DFT results

At the r2SCAN level, the 237Np Mössbauer spectrum of Np4CdO12 (#12) shows a mean isomer shift against NpAl2 of -48 mm/s.
According to r2SCAN, the 237Np Mössbauer spectrum of Np3O8 (#65) has a mean isomer shift against NpAl2 of -42 mm/s.